Computed values

Calculations on rhombohedral Bi1 K1 Li1 Tl1 (R3m, #160) with PBEsol yield a unit cell volume (hexagonal axes, 12 atoms) of 390.0 Å³ and a volume per atom of 32.50 Å³.
With r²SCAN, we obtain for rhombohedral Hf2 P1 Se2 (R-3m, #166) a unit cell volume (hexagonal axes) of 339.6 Å³ and a number of formula units Z of 3.
Calculations on K5Pd2As2 (Cmcm) with r²SCAN yield a unit-cell volume of 1072 Å³ and a number of atoms in the cell of 36.
With PET-OMat-S (machine-learned potential), we obtain for Zr4TiGa (P4/mmm) a cell volume V (Z = 1) of 125.4 Å³.
Calculations on tetragonal Cl1 P1 Zr1 (P-4m2, #115) with LDA yield a unit cell volume of 121.7 Å³ and a number of formula units Z of 2.
Calculations on Be (P63/mmc) with PBEsol yield a volume of the unit cell of 15.73 Å³ and a number of atoms in the cell of 2.
Calculations on rhombohedral Fe1 Ti1 V3 Zr1 (R3m, #160) with HSE03 yield a unit cell volume (hexagonal axes, 18 atoms) of 265.2 Å³ and a volume per atom of 14.73 Å³.
Calculations on rhombohedral ordered MgHf0.5Zr0.5O3 (R3, #146) with r²SCAN yield a conventional cell volume (hexagonal axes, 30 atoms) of 345.9 Å³.
Calculations on alpha-Fe with r²SCAN yield a unit cell volume of 23.45 Å³, a number of atoms in the cell of 2 and a volume per atom of 11.72 Å³.
Calculations on pyrochlore Yb2Ti2O7 with PET-OMat-S+D3(BJ) (machine-learned potential) yield a unit cell volume (Z = 8) of 1000 Å³.
With r²SCAN, we obtain for monoclinic Ni2 P4 Pd2 Ti3 (Pm, #6) a unit cell volume of 156.6 Å³, a number of atoms in the cell of 11 and a volume per atom of 14.24 Å³.
With PBEsol, we obtain for monoclinic C1 O4 Sn1 (Cc, #9) a conventional cell volume of 286.1 Å³ and a number of atoms in the cell of 24.
Calculations on hexagonal Ba1 Hf2 O6 Ra1 (P63/mmc, #194) with HSE06 yield a cell volume V (20 atoms) of 318.0 Å³ and a volume per atom of 15.90 Å³.
With MACE-MPA-0 (machine-learned potential), we obtain for rutile-type CaBr2 a unit cell volume (Z = 2) of 207.9 Å³.
Calculations on Ga2Si (P-1) with r²SCAN yield a cell volume V (Z = 4) of 242.2 Å³.
Calculations on tetragonal ordered Si0.75Ge0.25O2 (P-4m2, #115) with MACE-MPA-0 (machine-learned potential) yield a cell volume of 218.7 Å³, a number of atoms in the cell of 12 and a volume per atom of 18.22 Å³.